Computed values

trigonal La$_{2}$Au$_{4}$SnBi (P$\bar{3}$m1), (0001)-oriented surface, Bi termination above Au and, on the other side, Au termination above La by r2SCAN => mean E$_{surf}$ 0.89 J/m^2, directionally averaged mean tensile surface stress f 1.4 N/m
triclinic Ca$_{2}$MnTaO$_{6}$ (P$\bar{1}$) by HSE06 => calculated E$_{gap}$ 3.09 eV
orthorhombic RbBe$_{2}$PH$_{2}$ (Cmcm), T = 300 K by r2SCAN => median MFP of heat-carrying phonons 15 nm, median heat-carrier speed 3.5 km s⁻¹, median lifetime of heat-carrying phonons 3.6 ps
orthorhombic Ti$_{4}$CuO$_{2}$ (Cmcm), (130)-oriented surface by r2SCAN => workfunction 3.54 eV
Mo4TcSiB2 (Amm2) by isotropic Eliashberg theory in r2SCAN => superconducting transition temperature from isotropic Eliashberg theory 8.2 K
eta-AuSn$_{4}$ (Ccce), under uniaxial strain of -0.8% in the [100] direction by r2SCAN => wavenumber of the lowest-lying optical phonon at the Brillouin zone centre (negative if imaginary) 33.25 1/cm
Ga3AlPAs3 (Pmm2) by PBEsol => wavenumber of the lowest-lying optical phonon at the Brillouin zone centre (negative if imaginary) 66.98 1/cm
orthorhombic Cs$_{2}$Be$_{3}$S$_{4}$ (Ibam) by r2SCAN => electron effective mass along b 0.46 mₑ, a-axis electron effective mass 0.46 mₑ, electron m* (∥ c) 0.56 mₑ
tetragonal Hf$_{3}$ZnIn$_{2}$ (P4/mmm) by r2SCAN => volume-normalized absorption cross section of a small nanosphere in water (400–700 nm) 15 μm²/μm³, volume-normalized absorption cross section of a small nanosphere in water (700–1350 nm) 6.5 μm²/μm³
rhombohedral FeInO$_{3}$ (R$\bar{3}$) by r2SCAN+U => enthalpy of formation -1.77 eV/atom
Mg5AgAu2In2 (P4/mbm) by r2SCAN => Ag 4d partial density of states at the Fermi level per eV per Ag atom 0.030, Au 5d partial density of states at the Fermi level per eV per Au atom 0.045, In 5s partial density of states at the Fermi level per eV per In atom 0.082, In 5p partial density of states at the Fermi level per eV per In atom 0.52
P4/mmm MnPt(101)/R$\bar{3}$ ZnPtF$_{6}$(01$\bar{1}$2) interface by r2SCAN+rVV10 (remark: this method failed a lab check: work of separation) => ideal work of separation 1.66 J/m^2